Simulation summary

crystal & symmetry & theory & calculated offset of the absorption onset above the band gap [eV] & energy at which direct absorption first reaches 10 per micrometre [eV] & direct absorption coefficient at 589 nm [per μm] & ideal solar cell efficiency η (thickness L = 0.5 μm, direct absorption) [%] \\
\hline
PuCaLi$_{2}$S$_{4}$ & I$\bar{4}$m2 & r²SCAN shifted to the HSE06 gap & 0.20 & 2.19 & 7.7 & 24.3 \\
ScLiSeS & R3m & r²SCAN shifted to the HSE06 gap & 1.05 & 3.27 & 0.00 & 1.9 \\